Calculated properties

ScVFe₂C (No. 123) by HSE06 hybrid DFT → calculated energy gap 0.00 eV
Ba2YInO5 (Cmc21) by r2SCAN meta-GGA → bulk-to-shear modulus ratio 2.14, longitudinal sound velocity 4.80 km/s, S-wave velocity VS 2.58 km/s, vm 2.88 km/s, TD 336 K, minimum lattice thermal conductivity 0.85 W/m·K
Mg₂GeSiN₄ (No. 31) by r2SCAN meta-GGA → electron effective mass along a 0.23 mₑ, conduction-band effective mass along b 0.37 mₑ, electron effective mass along the c axis 0.40 mₑ
NaMn(CO₃)₂ (No. 2) by r2SCAN+U → net spin moment 0.00 μ_B/atom